Simulation summary

Q: What does DFT (PBEsol) give for calcium scandium selenide (CaSc₂Se₄) (space group #97)?
A: The V/N is 26.0 A^3/atom.

Task: estimate the r2SCAN+U result for lithium yttrium vanadium oxide (Li₄Y₃VO₈) (space group #5).
Answer: electron density-of-states effective mass 17 mₑ, conduction band effective density of states Nc at 300 K 1.7e+21 cm⁻³, CB1–CB2 separation within the CBM spin channel 1.10 eV, effective hole mass 26 mₑ, valence-band density-of-states effective mass 13 mₑ and effective density of states at the valence band edge at 300 K 1.1e+21 cm⁻³

Task: estimate the r2SCAN+rVV10 result for thallium platinum rhodium selenide (Tl₂PtRh₂Se₆) (space group #12).
Answer: EFG tensor eigenvalue Vzz for Tl -12.2 ×10²¹ V/m², EFG asymmetry (Tl) 0.13, EFG tensor eigenvalue Vzz for Rh 3.53 ×10²¹ V/m² and EFG asymmetry (Rh) 0.33

Task: estimate the r2SCAN with spin–orbit coupling result for K₂VBr₄Cl₂ (space group #12).
Answer: vanadium orbital moment m_orb for the [−0.06 1 −0.60] spin direction -0.046 μ_B and vanadium orbital moment m_orb for the [0.14 0.49 1] spin direction -0.046 μ_B

Q: What does DFT (r2SCAN) give for Gd6TeO12 (space group R-3)?
A: The highest spin moment of any atom is 6.901 μ_B.

Q: What does DFT (r2SCAN) give for Ag₅SbO₅ (space group #12)?
A: The V/N is 14.3 A^3/atom.

Task: estimate the DFT (r2SCAN) result for a small hole polaron in Ba(AsF₆)F (space group #2).
Answer: self-trapping energy EST 1.82 eV, energy level above the valence band maximum 4.50 eV and structural distortion energy ΔE_dist 2.68 eV

Task: estimate the r2SCAN+rVV10 result for Bi₂Sb₂Te₃ (space group #166).
Answer: formation energy -0.10 eV atom⁻¹

Task: estimate the HSE06 with spin–orbit coupling result for barium magnesium silicide (BaMg₅Si₃) (space group #63).
Answer: intrinsic σ/τ at 300 K 0.66 ×10¹⁸ per Ω m s, intrinsic σ/τ at 600 K 3.5 ×10¹⁸ per Ω m s and intrinsic σ/τ at 900 K 8.1 ×10¹⁸ per Ω m s

Q: What does r2SCAN+rVV10 shifted to the HSE06 gap give for potassium magnesium neptunium chloride (KMgNpCl₆) (space group #163)?
A: The ordinary-ray index of refraction at a wavelength of 589 nm is 1.68 and the nc(589 nm) is 1.63.

Q: What does r2SCAN+rVV10 give for C₁₈H₁₅AgN₄O₄ (space group #2)?
A: The Ag 4d orbital occupancy per atom is 9.8, the centroid of the occupied Ag 4d PDOS (E_VBM = 0) is -1.85 eV, the C 2p orbital occupancy per atom is 2.7, the centroid of the occupied C 2p PDOS (E_VBM = 0) is -5.52 eV, the O 2p orbital occupancy per atom is 4.7 and the centroid of the occupied O 2p PDOS (E_VBM = 0) is -3.87 eV.

Task: estimate the Boltzmann equation in r2SCAN result for CuAl3As2Se2 (space group P-4m2).
Answer: ratio of coherence conductivity κc to total lattice thermal conductivity κL at 300 K (BTE with the r2SCAN functional) 0.77 %, κph anisotropy ratio (max/min, 300 K, r2SCAN-BTE) 2.12, lowest directional κL at 300 K (r2SCAN) 5.92 W/(m K), mean relative phonon linewidth at 300 K (BTE, r2SCAN) 1.07 % and r2SCAN BTE lattice thermal conductivity at 300 K, averaged over x, y and z 10.35 W/(m K)

Task: estimate the r2SCAN+U result for BaNi(PO₄)₂ (space group #12).
Answer: EFG tensor eigenvalue Vzz for Ba -13.8 ×10²¹ V/m², EFG asymmetry (Ba) 0.33, magnitude of e²qQ/h at the Ba site 79.0 MHz, highest nuclear quadrupole resonance frequency of barium 40.2 MHz, EFG tensor eigenvalue Vzz for Ni -1.06 ×10²¹ V/m² and EFG asymmetry (Ni) 0.60

Q: What does DFT (r2SCAN) give for D88 pentatitanium trisilicide?
A: The root-mean-square displacement of Ti along one axis at 0 K is 0.041 Å and the root-mean-square displacement of Si along one axis at 0 K is 0.047 Å.

Task: estimate the DFT (r2SCAN) result for Sn₄O(PO₄)₂ (space group #14).
Answer: theoretical band gap Eg 3.37 eV

Task: estimate the DFT (r2SCAN) result for CsCuHfS3 (space group Cmcm).
Answer: minimum Cu–S interatomic distance 2.28 Å, minimum Hf–S interatomic distance 2.58 Å and minimum Cs–S interatomic distance 3.48 Å

Q: What does DFT (r2SCAN) give for AlB₂N₂Sb (space group #156)?
A: The density is 4.813 g/cm3, the nearest-neighbor distance averaged over all atoms is 1.810 Å, the cell length a is 3.163 Å, the cell parameter along the c axis is 7.901 Å and the mean bond length between the Sb site and its 4 nearest neighbours is 2.195 Å.

Task: estimate the DFT (r2SCAN) result for praseodymium rhodium germanide (PrRhGe₃) (space group #107).
Answer: Ge 4p orbital occupancy per atom 2.6 and EF-referenced center of mass of the occupied Ge 4p partial DOS -3.63 eV

Task: estimate the r2SCAN+rVV10 result for C₁₅H₁₄F₂O₃S (space group #2).
Answer: effective mass of electrons 24.00 mₑ

Task: estimate the DFT (r2SCAN) result for potassium praseodymium holmium oxide (K₃Pr₂HoO₆) (space group #12).
Answer: valence-band separation Ev1 − Ev2 0.00 eV

Task: estimate the DFT (r2SCAN) result for actinium iron palladium hydride (AcFePdH₆) (space group #187).
Answer: modulus of the Fe atomic spin moment with SO coupling 2.05 μ_B

Task: estimate the DFT (r2SCAN) result for Li3AgNp2S6 (space group C2/m).
Answer: mean Li Bader volume 3.9 Å3, mean Ag Bader volume 18.4 Å3, mean Np Bader volume 18.9 Å3 and mean S Bader volume 28.9 Å3

Q: What does DFT (PBEsol) give for the Ta-Nb-W-Ru compound Ta₂NbWRu₂ (space group #65)?
A: The θD^el is 355.3 K.

Q: What does r2SCAN+rVV10 shifted to the HSE06 gap give for C₁₆H₁₄CdN₂O₆ (space group #15)?
A: The zero-frequency electronic refractive index is 1.85, the electronic contribution to the dielectric constant is 3.41, the refractive index at 589 nm is 1.92, the optical birefringence (λ → ∞) is 0.407, the birefringence value (Δn) at λ = 589 nm is 0.499 and the Abbe number is 14.

Task: estimate the DFT (r2SCAN) result for yttrium nickel rhodium germanide (Y₂Ni₄RhGe₃) (space group #115).
Answer: K0 143 GPa

Task: estimate the DFT (r2SCAN) result for the Ti-Pd-Zn compound TiPdZn (space group #107).
Answer: average spin moment per Ti atom including induced moments 0.63 μ_B

Q: What does r2SCAN+rVV10 give for Cmcm CaAg(001) on P213 RuSi(110) (remark: this method failed a lab check: work of separation)?
A: The work of separation is 2.41 J m⁻².

Q: What does DFT (r2SCAN) give for hafnium rhodium silicide (Hf₄Rh₇Si₆) (space group #229)?
A: The elastic modulus c11 is 319 GPa, the elastic modulus c12 is 152 GPa and the elastic modulus c44 is 123 GPa.

Task: estimate the r2SCAN with spin–orbit coupling result for rubidium manganese scandium telluride (RbMnScTe₃) (space group #63).
Answer: MCA constant 0.16 MJ/m³ and magnetic anisotropy energy (MAE) 0.19 meV per magnetic atom

Task: estimate the DFT (r2SCAN) result for the Cr-Pd-Cu compound CrPd₂Cu₂ (space group #12).
Answer: EFG tensor eigenvalue Vzz for Cr 0.84 ×10²¹ V/m², EFG asymmetry (Cr) 0.70, magnitude of e²qQ/h at the Cr site 3.06 MHz, highest nuclear quadrupole resonance frequency of chromium 1.65 MHz, EFG tensor eigenvalue Vzz for Pd -3.13 ×10²¹ V/m² and EFG asymmetry (Pd) 0.29

Q: What does DFT (LDA) give for Ti₂SSeTe₂ (space group #156)?
A: The formation energy is -1.02 eV atom⁻¹.

Q: What does DFT (PBEsol) give for barium copper arsenide (BaCu₄As₂) (space group #166) (remark: without LO-TO splitting)?
A: The highest phonon wavenumber at q = 0 (without LO–TO splitting) is 206 cm^-1.